First-principles data

| Formula | Space group | Theory | Result |
|---|---|---|---|
| Np3Rh4P4 | Immm | r2SCAN | hull distance 37 meV atom⁻¹; energy of cohesion 5.54 eV per atom; N(E_F) 0.54 per eV per atom; Sommerfeld constant without mass enhancement 14.1 mJ/(mol K²); crystal density 11.14 g/cm3; formation enthalpy with spin-orbit coupling -1.125 eV per atom |
| PdMgAs | #129 | r2SCAN | hull distance 56 meV atom⁻¹; energy of cohesion 3.47 eV per atom; N(E_F) 0.46 per eV per atom; Sommerfeld constant without mass enhancement 3.27 mJ/(mol K²); crystal density 6.44 g/cm3 |
| BiTi4Hf | #12 | r2SCAN | hull distance 9 meV atom⁻¹; energy of cohesion 4.69 eV per atom; N(E_F) 0.64 per eV per atom; Sommerfeld constant without mass enhancement 9.06 mJ/(mol K²); crystal density 8.30 g/cm3; formation enthalpy with spin-orbit coupling -0.104 eV per atom |
| AlZn16Zr2 | #160 | r2SCAN | hull distance 22 meV atom⁻¹; energy of cohesion 2.21 eV per atom; N(E_F) 0.22 per eV per atom; Sommerfeld constant without mass enhancement 9.9 mJ/(mol K²); crystal density 7.42 g/cm3 |
| Hf5TiN6 | C2/m | r2SCAN | hull distance 40 meV atom⁻¹; energy of cohesion 7.32 eV per atom; N(E_F) 0.32 per eV per atom; Sommerfeld constant without mass enhancement 9.1 mJ/(mol K²); crystal density 12.55 g/cm3; formation enthalpy with spin-orbit coupling -1.878 eV per atom |
| La2MgPt2Al3 | Cm | r2SCAN | hull distance 26 meV atom⁻¹; energy of cohesion 4.89 eV per atom; N(E_F) 0.79 per eV per atom; Sommerfeld constant without mass enhancement 14.88 mJ/(mol K²); crystal density 7.36 g/cm3; formation enthalpy with spin-orbit coupling -0.924 eV per atom |
| CaMg4Ga2 | Cmmm | r2SCAN | hull distance 12 meV atom⁻¹; energy of cohesion 2.33 eV per atom; N(E_F) 0.36 per eV per atom; Sommerfeld constant without mass enhancement 5.88 mJ/(mol K²); crystal density 2.89 g/cm3 |
| Pt3IrLa2Ge4 | #115 | r2SCAN | hull distance 28 meV atom⁻¹; energy of cohesion 5.74 eV per atom; N(E_F) 0.58 per eV per atom; Sommerfeld constant without mass enhancement 13.8 mJ/(mol K²); crystal density 11.64 g/cm3; formation enthalpy with spin-orbit coupling -0.972 eV per atom |
| Ru5InSi4 | P4/mmm | r2SCAN | hull distance 5 meV atom⁻¹; energy of cohesion 5.81 eV per atom; N(E_F) 0.20 per eV per atom; Sommerfeld constant without mass enhancement 4.8 mJ/(mol K²); crystal density 9.22 g/cm3 |
| VTa2Si6 | #21 | r2SCAN | hull distance 20 meV atom⁻¹; energy of cohesion 5.84 eV per atom; N(E_F) 0.39 per eV per atom; Sommerfeld constant without mass enhancement 8.19 mJ/(mol K²); crystal density 7.75 g/cm3; formation enthalpy with spin-orbit coupling -0.439 eV per atom |
| Ir2TiZrSr | #119 | r2SCAN | hull distance 87 meV atom⁻¹; energy of cohesion 6.00 eV per atom; N(E_F) 0.81 per eV per atom; Sommerfeld constant without mass enhancement 9.50 mJ/(mol K²); crystal density 9.36 g/cm3; formation enthalpy with spin-orbit coupling -0.710 eV per atom |
| Zr4VSe8 | C2/m | r2SCAN | hull distance 0.0 meV atom⁻¹; energy of cohesion 5.18 eV per atom; N(E_F) 0.37 per eV per atom; Sommerfeld constant without mass enhancement 11.4 mJ/(mol K²); crystal density 5.67 g/cm3 |
| Sc4AsSe2 | Cmcm | r2SCAN | hull distance 86 meV atom⁻¹; energy of cohesion 4.88 eV per atom; N(E_F) 0.67 per eV per atom; Sommerfeld constant without mass enhancement 10.99 mJ/(mol K²); crystal density 4.67 g/cm3 |
| RhCuSn4 | I41/amd | r2SCAN | hull distance 33 meV atom⁻¹; energy of cohesion 3.90 eV per atom; N(E_F) 0.33 per eV per atom; Sommerfeld constant without mass enhancement 4.68 mJ/(mol K²); crystal density 8.24 g/cm3; formation enthalpy with spin-orbit coupling -0.166 eV per atom |
| GaCu2CoSc4 | #166 | r2SCAN | hull distance 22 meV atom⁻¹; energy of cohesion 4.31 eV per atom; N(E_F) 0.65 per eV per atom; Sommerfeld constant without mass enhancement 12.16 mJ/(mol K²); crystal density 5.29 g/cm3 |
| Ga3NiSr3 | #12 | r2SCAN | hull distance 72 meV atom⁻¹; energy of cohesion 3.05 eV per atom; N(E_F) 0.61 per eV per atom; Sommerfeld constant without mass enhancement 10.15 mJ/(mol K²); crystal density 4.71 g/cm3 |